Calculations on a vacant Sr site in beta-Sr2SiO4 (site 4e at 0.31 0.16 0.08, in the growth that favours it most) with r2SCAN with HSE06 band edges (remark: further charges may be stable) yield a formation energy E_f of the defect with charge +1 for a Fermi level at the top of the valence band of 4.00 eV, a formation energy E_f of the defect with charge 0 for a Fermi level at the top of the valence band of 3.92 eV, a formation energy E_f of the defect with charge -1 for a Fermi level at the top of the valence band of 3.98 eV and a formation energy E_f of the defect with charge -2 for a Fermi level at the top of the valence band of 5.93 eV.

Calculations on tetragonal CdSnP2 (100) on cubic CdS (100), lattice match 2 with r2SCAN+rVV10 with HSE06 band edges (remark: not checked against measurements) yield an E_v(CdSnP2) - E_v(CdS) of 1.31 eV and an E_c(CdSnP2) - E_c(CdS) of 0.40 eV.